Calculated properties

When α-titanium is calculated with DFT (PBEsol), the unit cell volume (2 atoms) is 33.38 Å³. We ran r2SCAN+rVV10 on HfZrSi<sub>2</sub> (space group Pmmm) and found that its conventional cell volume is 71.07 Å³, its number of atoms in the cell is 4 and its volume per atom is 17.77 Å³. When In4AlGa3S2Se6 (space group P3m1) is calculated with PBE+D3(BJ), the unit-cell volume is 416.2 Å³ and the number of formula units Z is 1. When SnPbO<sub>2</sub>Br<sub>2</sub> (space group P4mm) is calculated with r2SCAN+rVV10, the unit cell volume (6 atoms) is 122.3 Å³ and the volume per atom is 20.39 Å³. When GaZrN2 (space group C2/m) is calculated with vdW-DF3-opt2, the unit cell volume is 91.84 Å³ and the number of atoms in the cell is 8. We ran r2SCAN+D3(BJ) on C<sub>2</sub>H<sub>4</sub>P<sub>4</sub> (space group Cc) and found that its volume of the unit cell is 655.9 Å³, its number of atoms in the cell is 40 and its volume per atom is 16.40 Å³. We ran DFT (PBEsol) on K<sub>2</sub>SrSiS<sub>3</sub>Se (space group P1) and found that its volume of the unit cell (8 atoms) is 206.1 Å³ and its volume per atom is 25.77 Å³. When AgCaAs (space group P6<sub>3</sub>/mmc) is calculated with SevenNet-0 (machine-learned potential), the volume of the unit cell is 135.7 Å³ and the number of formula units Z is 2.